Calculated properties

Ti24W32C39 in R-3m was studied in r²SCAN, where its shear modulus of elasticity equals 158.2 GPa and its modulus of elasticity equals 404 GPa. Pb2HfNbSe6 in P4/mmm was studied in optB86b-vdW, where its formation energy per atom equals -0.51 eV atom⁻¹. monoclinic Ca2ScWO6 in P2_1/c was studied in r2SCAN+U, where its stiffness coefficient c46 equals 4.8 GPa. P4/mmm Ba2Nb5O9(001) on P63/m Si3N4(10-10) was studied in r2SCAN+rVV10, where its closest atomic contact across the interface equals 1.68 Å and its interface dipole barrier equals -2.11 eV. rhombohedral Sc3Ga4O10 in R-3m (spin-orbit: if heavy) was studied in r²SCAN, where its electrical resistivity due to phonon scattering at 300 K in the direction of highest conductivity (r²SCAN plus any spin-orbit coupling correction) equals 56.90 μΩ·cm, its resistivity along the most resistive direction divided by that along the least resistive (r²SCAN, any spin-orbit correction included) equals 210.44, its phonon-limited electrical resistivity at 77 K from the Ziman formula equals 7.16 μΩ·cm, its relative increase in electron-phonon resistivity with temperature at 300 K in r²SCAN (spin-orbit correction included, if any) equals 0.464 % per K, its Drude momentum relaxation time of electrons at 300 K in r2SCAN, with any spin-orbit coupling correction included equals 10.2 fs and its ω_p (r2SCAN + SOC correction, if any) equals 2.38 eV. cubic Zr3Pt3As4 in I-43d was studied in r2SCAN shifted to the HSE06 gap, where its α_dir(589 nm) equals 42 per μm and its ideal solar cell efficiency η (thickness L = 0.5 μm, direct absorption) equals 25.5 %. Within r²SCAN, Yb2O2Se in P-3m1 is found to have a lightness (L*) of 40, a color coordinate a* of 4, a yellowness (b*) of -4 and a CIELAB chroma C* of 5. Within r2SCAN+rVV10, tetragonal BaCoP in P4/nmm is found to have an exfoliation energy of 43.2 meV/Å^2, a layer exfoliation energy (ΔE_exf) of 107 meV per atom, a monolayer DOS at E_F of 0.57 per eV per atom, a single-layer work function Φ of 2.90 eV and a M_tot (monolayer) of 0.18 μB per formula unit. NbVTa2 in Fm-3m was studied in r²SCAN, where its formation energy per atom equals 0.05 eV atom⁻¹. monoclinic Zr8Ir3Rh3Co2 in Cm was studied in r2SCAN+rVV10, where its formation energy per atom equals -0.73 eV atom⁻¹. Within r²SCAN, monoclinic WAs2 (tungsten diarsenide) in C2/m (remark: metallic, and in good metals electrons carry most of the heat) is found to have an electronic heat conductivity λ_e at 300 K by the Wiedemann–Franz–Lorenz law of 11 W/m·K, a bulk modulus divided by modulus of rigidity of 1.67, a longitudinal wave speed c_L of 5.14 km/s, a transverse wave speed c_T of 2.96 km/s, a v_m of 3.29 km/s, a θ_D of 381 K and a theoretical minimum κ_L of 0.93 W/m·K. Within HSE, tetragonal HgCdTe2 (001) [zincblende (100)] on tetragonal CdZnTe2 (001) [zincblende (100)], lattice match 2 (remark: not checked against measurements) is found to have a band offset VBM(HgCdTe2) − VBM(CdZnTe2) of 0.14 eV and a band offset CBM(HgCdTe2) − CBM(CdZnTe2) of -0.94 eV. rhombohedral MgIn2N2 in R-3m was studied in r²SCAN, where its shear modulus of elasticity equals 63 GPa and its modulus of elasticity equals 160 GPa. Within SOGGA, neutral antisite Sn on the Ag sublattice (Sn_Ag) (10-fold site) in rhombohedral Ag12In6Sn in R-3 (supercell size: 38 atoms) is found to have an electronic DOS in a window of about ±0.4 eV centered on the Fermi energy of 0.302 states/eV per atom. monoclinic K2NbCl4F2 in C2/m was studied in HSE, where its computed smallest direct gap equals 2.57 eV. tetragonal Sr2Nb5O9 (001)/rhombohedral LiCoO2 (10-14) was studied in r2SCAN+rVV10 (remark: this method failed a lab check: work of separation), where its interface separation energy equals 1.90 J/m2. Within r2SCAN with HSE06 band edges, Si substituting for As (Si_As) in orthorhombic Mg2AsN3 in Cmc2_1 (remark: further charges may be stable) is found to have a (0/-1) charge transition level above the VBM of 1.20 eV and a (0/-1) charge transition level below the CBM of 2.90 eV. Within HSE, hexagonal YZn3P3 in P6_3/mmc is found to have a computed E_gap of 0.80 eV. tetragonal Fe3Rh12Pt in P4/mmm was studied in r²SCAN, where its magnetic moment equals 0.00 μB/atom. Within r2SCAN+rVV10, hexagonal RbMgCl3 (rubidium magnesium chloride) in P6_3/mmc is found to have an averaged Rb self-IFC of 20 N/m, an averaged Mg self-IFC of 100 N/m and an averaged Cl self-IFC of 62 N/m. Within HSE, triclinic RbMnAs2O7 in P-1 is found to have a computed E_gap of 3.03 eV. tetragonal Be2CdHgS4 in I-4 was studied in r²SCAN, where its CBM effective mass equals 0.27 m0. monoclinic Na2Cu2TiSe4 in C2/m was studied in r²SCAN, where its Cu-3d N(E_F) per eV per Cu atom equals 0.089, its Ti-3d N(E_F) per eV per Ti atom equals 0.36 and its Se-4p N(E_F) per eV per Se atom equals 0.10. trigonal Ca10(PO4)6Te(01-11) surface in P-3 (O termination above Ca and O, from the bulk band edges) was studied in HSE, where its surface ionization energy equals 4.99 eV. Within HSEsol, kesterite Ag2ZnGeS4 is found to have an ε_∞ of 6.03, a min ω_opt(Γ) of 37 cm⁻¹, a wavenumber of the highest vibrational mode at the Brillouin zone center with TO–LO splitting of 416 cm⁻¹ and a maximum eigenvalue of the total (electronic + ionic) static dielectric tensor of 8.5. Within r²SCAN, monoclinic Pd2P2O7 (palladium pyrophosphate) in C2/c is found to have a density-of-states mass of conduction electrons of 2.3 m0, a conduction band effective density of states N_c at 300 K of 8.6e+19 cm⁻³, a spacing of the two lowest CBs of 0.11 eV, an effective hole mass of 13 m0, a m_h* (DOS) of 16 m0 and a VB effective density of states at 300 K of 1.6e+21 cm⁻³. tetragonal SrAsSe2F in P4/nmm was studied in r2SCAN+rVV10, where its number of electrons in occupied 2p states per F atom equals 5.8 and its normalized first moment of the occupied F 2p projected density of states about the VBM equals -5.25 eV. Within CCSD(T) embedded in RPA+, S diffusing interstitially in zinc-blende boron nitride (q = 0) (remark: this method missed its lab check) is found to have a 3D migration barrier of 4.74 eV. tetragonal Y2MgGa9 in P4/mmm was studied in r²SCAN, where its reflectivity (450 nm) equals 77 %, its reflectivity (550 nm) equals 76 %, its reflectivity (633 nm) equals 76 % and its reflectivity (650 nm) equals 76 %. Within r2SCAN with HSE06 band edges, antisite Li on the Al sublattice (Li_Al) in monoclinic LiAlSi2O6 in C2/c (at the allowed chemical potentials that minimize its formation energy) (remark: further charges may be stable) is found to have a defect formation enthalpy with the Fermi energy at midgap of 0.12 eV. Within r²SCAN, NaCrPaS4 in Imma is found to have a μ_0M_s of 0.29 T and a spin polarization P at the Fermi energy of 100 %. Within r²SCAN, orthorhombic MgPd5Pt6 in Immm is found to have a Re ε_r at 633 nm wavelength of -20 and an imaginary relative permittivity (2nk) at 633 nm of 21.